Calculated properties

Q: What does r2SCAN give for Li2SrSnS4 in I-42m?
A: The Fröhlich coupling constant α for electrons is 1.91, the binding energy of the electron polaron is 69 meV, the electron polaron effective mass is 1.0 m₀, the Fröhlich coupling constant α for holes is 2.23, the polaron binding energy for holes is 81 meV and the polaronic hole mass is 1.4 m₀.

Task: estimate the r2SCAN result for Hf₂Pt₄Zn₃ in C2/m.
Answer: average Bader volume of Hf 12.2 Å³, average Bader volume of Pt 20.3 Å³ and average Bader volume of Zn 12.1 Å³

Q: What does r2SCAN give for LiMg6ScO8 in P4/mmm?
A: The m_e* (∥ ab) is 0.63 m₀.

In experiments on In2S3 (I41/amd), the cohesive energy is 3.45 eV per atom (heats of formation). In experiments on In2S3 (β, I41/amd), the density is 4.613 g/cm³ (single crystal).
Task: estimate the r2SCAN result for epsilon-diindium trisulfide.
Answer: E above hull 21 meV atom⁻¹, energy of cohesion 3.48 eV per atom and ρ 4.85 g/cm3

Task: estimate the r2SCAN-L result for CaYCo₂Ga in Imm2 (remark: doubtful: it includes the strain energy of another functional's geometry).
Answer: formation energy -0.20 eV per atom

Task: estimate the r2SCAN+D4 result for (BF3)(SOClF)(CF4)2 in P1.
Answer: bulk elastic modulus 7 GPa

Task: estimate the r2SCAN with HSE06 band edges result for the Cl(O) defect in Y₃AlO₆ in Cmc2₁ (site 4a at 0 0.45 0.71).
Answer: unpaired electron count at charge +1 0.00, unpaired electron count at charge 0 1 and unpaired electron count at charge -1 0.00

Q: What does PBEsol give for SrLiP in P6₃/mmc?
A: The ρ is 3.222 g/cm3, the average nearest-neighbor distance is 2.737 Å, the a-axis lattice constant is 4.345 Å, the length of lattice vector c is 7.915 Å and the average of the 3 shortest interatomic distances from the P site is 2.509 Å.

Q: What does r2SCAN give for a Tl/AlP(110) Schottky contact?
A: The specific interface energy γ_i is 1.01 J m-2.

Task: estimate the r2SCAN with HSE06 band edges result for a Sb/Ge(111) Schottky contact.
Answer: E_c − E_F at the interface 0.38 eV and E_F − E_v at the interface 0.27 eV

Task: estimate the r2SCAN+rVV10 result for CaLaAgTeSe₂ in Cmcm.
Answer: mean atomic volume 28.5 Å³/atom

Q: What does r2SCAN give for RbCu₃Sc₂S₅ in Cmcm?
A: The E above hull is 0.0 meV atom⁻¹, the energy of cohesion is 4.57 eV per atom and the ρ is 4.25 g/cm3.